First-principles data

Compound & Space group & Functional & Ratio of absorption cross-section to particle volume for a small sphere suspended in water at wavelengths of 400 to 700 nm [μm²/μm³] & Ratio of absorption cross-section to particle volume for a small sphere suspended in water at wavelengths of 700 to 1350 nm [μm²/μm³] \\
\hline
Nb$_{2}$S & P4/nmm & r2SCAN+rVV10 & 14 & 4.3 \\